Computed values

crystal & symmetry & functional & remark & result \\
\hline
CoSn$_{2}$ & #140 & PBEsol & - & cell volume (12 atoms) 212.8 Å³ \\
GeMgMn & #129 & SevenNet-l3i5 (machine-learned potential) & - & volume of the unit cell (Z = 2) 98.04 Å³ \\
BaLuTe$_{2}$ & #166 & PBEsol & - & volume of the conventional unit cell (hexagonal axes) 391.0 Å³; number of atoms in the cell 12 \\
AgHfPd & #129 & HSEsol & - & unit-cell volume (Z = 2) 104.8 Å³ \\
CdGaPSe & #160 & HSE06 & - & unit-cell volume (hexagonal axes) 289.7 Å³; number of atoms in the cell 12 \\
SSeSn & #8 & SevenNet-l3i5+D3(BJ) (machine-learned potential) & - & volume of the unit cell 146.8 Å³; number of atoms in the cell 6; volume per atom 24.47 Å³ \\
Fe$_{2}$Ga$_{3}$InMn$_{2}$ & #69 & SevenNet-l3i5 (machine-learned potential) & not the ground state & unit cell volume 452.2 Å³; number of formula units Z 4 \\
Si & - & r2SCAN & - & cell volume V 161.4 Å³; number of atoms in the cell 8; volume per atom 20.17 Å³ \\
CdGeP$_{2}$ & #160 & optB86b-vdW & - & volume of the conventional unit cell (hexagonal axes) 282.7 Å³; number of atoms in the cell 12 \\
C$_{4}$HfZr$_{3}$ & #139 & PET-OMAD-S (machine-learned potential) & - & conventional cell volume 201.7 Å³; number of formula units Z 2; volume per atom 12.60 Å³ \\
CeFe3B2 & Cmmm & r2SCAN & - & volume of the conventional unit cell (Z = 2) 138.5 Å³ \\
OSe$_{3}$Zn$_{4}$ & #215 & PBE & - & unit-cell volume 161.7 Å³; number of formula units Z 1 \\
LaPdIn4Ga2 & P4/mmm & PBEsol & - & cell volume (Z = 1) 177.2 Å³ \\
AlAs$_{4}$B$_{2}$Ga & #38 & r2SCAN & - & unit cell volume (16 atoms) 288.6 Å³ \\
Tl2CdSnSe4 & I-42m & r2SCAN0 & - & unit-cell volume (16 atoms) 459.7 Å³ \\
Ga3AlP3Sb & R3m & r2SCAN & - & volume of the unit cell (hexagonal axes) 536.0 Å³; number of atoms in the cell 24 \\
CoRhZr$_{4}$ & #97 & r2SCAN & - & unit-cell volume 231.2 Å³; number of formula units Z 2 \\
CGeNbSn & #25 & optB88-vdW & - & volume of the unit cell 82.26 Å³; number of formula units Z 1; volume per atom 20.56 Å³ \\
Al$_{3}$Li & #139 & PBEsol & - & unit cell volume 129.5 Å³; number of formula units Z 2 \\
C$_{6}$H$_{6}$IP & #11 & r2SCAN+D3(BJ)-ATM & - & cell volume V (Z = 2) 379.8 Å³ \\
Li2TiV2O5 & C2/m & r2SCAN & - & unit-cell volume (Z = 4) 353.6 Å³ \\
PdS$_{2}$Se$_{4}$Ta$_{2}$ & #12 & PBE+D3(BJ) & - & unit-cell volume (18 atoms) 369.7 Å³ \\
MgNiTe$_{4}$ & #14 & PBEsol & - & cell volume V (Z = 2) 297.0 Å³; volume per atom 24.75 Å³ \\
Fe$_{3}$OsY$_{2}$ & #166 & PBE & - & unit cell volume (hexagonal axes, 18 atoms) 298.8 Å³; volume per atom 16.60 Å³ \\
Fe4Ni5 & I4/mmm & HSE06 & doubtful: it relaxed to a cell whose proportions differ from the given one's by over 8% & unit-cell volume 210.9 Å³; number of formula units Z 2 \\
O$_{14}$Ti$_{11}$ & #12 & r2SCAN & - & unit cell volume 500.5 Å³; number of formula units Z 2; volume per atom 10.01 Å³ \\
Ge$_{2}$SSe & #166 & LDA & - & unit cell volume (hexagonal axes) 237.8 Å³; number of formula units Z 3; volume per atom 19.82 Å³ \\
Au$_{5}$Ba & #191 & LDA & - & cell volume 124.6 Å³; number of atoms in the cell 6 \\
NbS$_{3}$SeW & #156 & SCAN+rVV10 & - & unit cell volume (6 atoms) 115.7 Å³; volume per atom 19.29 Å³ \\
AgSn$_{2}$ & #225 & r2SCAN+SOC & - & unit-cell volume (Z = 4) 305.4 Å³ \\
AlSc$_{2}$ & #194 & PBE & - & unit cell volume (Z = 2) 127.6 Å³; volume per atom 21.26 Å³ \\
CaPb$_{3}$Se$_{4}$ & #221 & PBE & - & volume of the unit cell (8 atoms) 233.4 Å³ \\